| Compound | Symmetry | System | Theory | Remark | Result |
|---|---|---|---|---|---|
| ThIn2 | P6/mmm | - | DFT-PBE | - | crystal density 9.39 g/cc; energy relative to competing phases 79 meV per atom; atomisation energy per atom 3.92 eV/atom; DOS(E$_F$) 0.59 per eV per atom |
| LiGaAs | P6$_3$/mmc | - | DFT-PBEsol | - | lowest zone-center optical phonon frequency (negative if imaginary) 64.19 cm-1 |
| AgHgS | Cmcm | - | DFT (LDA) | doubtful: it includes the strain energy of another functional's geometry | heat of formation 0.10 eV/atom |
| Ba2TlSn | P4/mmm | - | DFT-r2SCAN | - | net magnetic moment μ 0.00 Bohr magnetons per atom |
| AlGaP2 | R3m | - | PET-OMat-S (machine-learned potential) | - | average volume per atom 20.9 A^3/atom |
| YZrAs$_2$ | R$\bar{3}$m | - | DFT-PBEsol | - | ω$_{log}$ 16.8 meV; clean-limit London penetration depth 50 nm; intrinsic coherence length ξ$_0$ 1535 nm; electron–phonon coupling constant times mean square phonon energy 153 meV² |
| Sr$_2$Sb | P$\bar{6}$2m | - | DFT-r2SCAN | - | maximum atomic magnetic moment μ$_{max}$ 0.17 Bohr magnetons; magnetisation μ$_{0M}$ 0.10 T; absolute spin polarisation at the Fermi level 99 %; lowest energy among non-FM spin configurations, referenced to FM 6 meV per magnetic atom |
| NbWC | P4/nmm | - | r2SCAN+SOC | - | heat of formation -0.42 eV/atom |
| ZrWSi | P3m1 | - | PET-OMat-S (machine-learned potential) | - | lowest zone-center optical phonon frequency (negative if imaginary) 132.7 cm-1 |
| K$_2$PdC$_2$ | P$\bar{3}$m1 | - | DFT-r2SCAN | - | crystal density 2.91 g/cc; energy relative to competing phases -25 meV per atom; atomisation energy per atom 4.27 eV/atom |
| Hg$_3$Nb$_2$O$_2$F$_8$ | P1 | - | r2SCAN+rVV10 | - | crystal density 6.59 g/cc; energy relative to competing phases 15 meV per atom; atomisation energy per atom 4.45 eV/atom |
| CsCl-type LiAg | Pm-3m | +2% biaxial strain in the (110) plane | DFT-PBEsol | - | lowest zone-center optical phonon frequency (negative if imaginary) 307.3 cm-1 |
| Hf$_3$Ta$_2$Ir$_3$ | P6$_3$/mcm | - | DFT-PBEsol | - | bulk modulus (K) 215 GPa; G 78 GPa; Young's modulus 208 GPa |
| Li$_4$V$_3$O$_8$ | P4$_3$32 | - | r2SCAN+U | - | heat of formation -2.44 eV/atom |
| Ti3Ir2Ga3 | P-62m | - | DFT-PBEsol | - | intrinsic resistivity at 300 K 76.9 uOhm cm |
| La$_9$Rh$_2$Te$_8$ | R$\bar{3}$m | - | DFT-r2SCAN | - | crystal density 6.71 g/cc; energy relative to competing phases 2 meV per atom; atomisation energy per atom 5.05 eV/atom; DOS(E$_F$) 0.52 per eV per atom |